Task: estimate the PET-MAD-S 1.6+D3(BJ) (machine-learned potential) result for CO2 (P4_2/mnm).
Answer: cell volume 85.13 Å³ and number of atoms in the cell 6

Task: estimate the PBEsol result for AsHS2 (Pna2_1).
Answer: cell volume 293.8 Å³ and number of formula units Z 4

Task: estimate the revPBE result for α-cristobalite SiO2 (P41212).
Answer: cell volume (Z = 4) 169.5 Å³

Q: What does r2SCAN give for fluorite-type NiSi2?
A: The cell volume is 156.1 Å³, the number of atoms in the cell is 12 and the volume per atom is 13.00 Å³.